DFT results

Calculations on BaTa2O6 [P-31m] with r2SCAN yield a highest phonon frequency of 776 cm-1, a mean phonon frequency of 349 cm-1, a Debye temperature of the mean phonon frequency of 669 K, a widest phonon gap of 31 cm-1, a zero point energy of 64.8 meV/atom and an isochoric specific heat at 298 K of 0.287 J/(g K).
Calculations on Lu2ZrO5 [Cmcm] with r2SCAN yield a highest phonon frequency of 775 cm-1, a highest longitudinal phonon frequency at gamma of 775 cm-1, a mean phonon frequency of 331 cm-1, a Debye temperature of the mean phonon frequency of 635 K, a widest phonon gap of 0 cm-1 and a zero point energy of 61.6 meV/atom.
Calculations on ScNbO4 [Pnc2] with r2SCAN yield a highest phonon frequency of 844 cm-1, a mean phonon frequency of 380 cm-1, a Debye temperature of the mean phonon frequency of 729 K, a widest phonon gap of 0 cm-1, a zero point energy of 70.7 meV/atom and an isochoric specific heat at 298 K of 0.554 J/(g K).
Calculations on LaRhAs [I41md] with r2SCAN yield a highest phonon frequency of 245 cm-1, a mean phonon frequency of 125 cm-1, a Debye temperature of the mean phonon frequency of 240 K, a widest phonon gap of 54 cm-1, a zero point energy of 23.2 meV/atom and an isochoric specific heat at 298 K of 0.228 J/(g K).
With r2SCAN, we obtain for TmMoO4Cl [C2/m] a highest phonon frequency of 1007 cm-1, a highest longitudinal phonon frequency at gamma of 1006 cm-1, a mean phonon frequency of 335 cm-1, a Debye temperature of the mean phonon frequency of 642 K, a widest phonon gap of 341 cm-1 and a zero point energy of 62.3 meV/atom.
With r2SCAN, we obtain for SrO3 [Aea2] a highest phonon frequency of 917 cm-1, a mean phonon frequency of 329 cm-1, a Debye temperature of the mean phonon frequency of 632 K, a widest phonon gap of 175 cm-1, a zero point energy of 61.2 meV/atom and an isochoric specific heat at 298 K of 0.580 J/(g K).
With r2SCAN, we obtain for NaTl3Cu4Te2O12 [C2/m] a highest phonon frequency of 705 cm-1, a highest longitudinal phonon frequency at gamma of 705 cm-1, a mean phonon frequency of 305 cm-1, a Debye temperature of the mean phonon frequency of 585 K, a widest phonon gap of 60 cm-1 and a zero point energy of 56.7 meV/atom.
With r2SCAN, we obtain for Sr2ScGaS5 [Cmc21] a highest phonon frequency of 409 cm-1, a highest longitudinal phonon frequency at gamma of 408 cm-1, a mean phonon frequency of 196 cm-1, a Debye temperature of the mean phonon frequency of 376 K, a widest phonon gap of 0 cm-1 and a zero point energy of 36.4 meV/atom.
With r2SCAN+U, we obtain for grattarolaite (Fe3O3(PO4)) a highest phonon frequency of 1143 cm-1, a highest longitudinal phonon frequency at gamma of 1143 cm-1, a mean phonon frequency of 433 cm-1, a Debye temperature of the mean phonon frequency of 832 K, a widest phonon gap of 195 cm-1 and a zero point energy of 80.6 meV/atom.
With r2SCAN, we obtain for AgIn(SO4)2 [C2/m] a highest phonon frequency of 1287 cm-1, a highest longitudinal phonon frequency at gamma of 1287 cm-1, a mean phonon frequency of 470 cm-1, a Debye temperature of the mean phonon frequency of 901 K, a widest phonon gap of 303 cm-1 and a zero point energy of 87.3 meV/atom.
Calculations on Ba2Zr3S8 [C2/m] with r2SCAN+rVV10 yield a highest phonon frequency of 374 cm-1, a highest longitudinal phonon frequency at gamma of 374 cm-1, a mean phonon frequency of 189 cm-1, a Debye temperature of the mean phonon frequency of 363 K, a widest phonon gap of 0 cm-1 and a zero point energy of 35.2 meV/atom.
With r2SCAN, we obtain for HfTi2Ni3PdAs4 [Pm] (remark: may be too low, without LO-TO splitting) a highest phonon frequency of 310 cm-1.